Simulation summary

At the DFT-PBEsol level, a Li_{Ga} center (9-fold site) in Nb5Ga4 [P63/mcm] (1 of 16 replaced) shows an average DOS within approximately ±0.4 eV of the Fermi level of 0.535 states/eV per atom. According to r2SCAN shifted to the HSE06 gap, CsErP2O7 [P21/c] (remark: 4f levels left out) has a direct optical absorption onset E_onset at 1 μm⁻¹ of 8.14 eV, a computed offset of the absorption onset above the band gap of 1.18 eV, a direct optical absorption onset E_onset at 10 μm⁻¹ of 8.54 eV, a 589 nm absorption coefficient due to k-conserving transitions of 0.00 per μm and a photovoltaic efficiency limit of a 0.5 μm film from direct optical transitions of 0.0 %. According to r2SCAN+rVV10 and r2SCAN, Mg2SnSiAs4 [I-4] has a highest thickness-shear piezoelectric coupling K² of 0.4 %, a maximum effective transverse piezoelectric coefficient e31,f of 0.14 C/m2 and a largest energy harvesting figure of merit e31,f²/ε of 0.2 GPa. According to DFT-HSE06, a Zn_{i} center in Zn3BeTe4 [I-42m] (remark: further charges may be stable) has a (+/2+) defect level above the top of the valence band of 1.23 eV, a (+/2+) defect level below the bottom of the conduction band of 1.55 eV, a (0/+) defect level above the top of the valence band of 1.48 eV, a (0/+) defect level below the bottom of the conduction band of 1.31 eV, a (2-/0) defect level above the top of the valence band of 2.46 eV and a (2-/0) defect level below the bottom of the conduction band of 0.33 eV. According to r2SCAN+SOC, negative charge carriers (e⁻) in Sr2Al6O11 [Pnnm] has a Seebeck coefficient at 600 K and a carrier concentration of 1e+18 cm⁻³ of -479 μV/K, a Seebeck coefficient at 600 K and a carrier concentration of 1e+19 cm⁻³ of -284 μV/K and a Seebeck coefficient at 600 K and a carrier concentration of 1e+20 cm⁻³ of -112 μV/K. According to rev-vdW-DF2, otavite (CdCO3) [R-3c] has a stiffness matrix element C33 of 98.9 GPa, a stiffness matrix element C44 of 34.2 GPa and a stiffness matrix element C66 of 43.9 GPa. According to DFT-r2SCAN, CaPt3Al6 [P21/m] has a Drude plasma frequency of 3.96 eV, a root-mean-square Fermi velocity of 6.24 ×10⁵ m/s, a bulk resistivity × electron mean free path of 20.8 ×10⁻¹⁶ Ω m², a minimum plasma energy ħω_p of 2.94 eV, an ωp,max of 5.08 eV and a figure of merit ρλ along the optimal transport axis of 13.3 ×10⁻¹⁶ Ω m². According to r2SCAN+U, SrLaFeRuO6 [Pc] has a magnetic moment per atom of 0.00 Bohr magnetons per atom.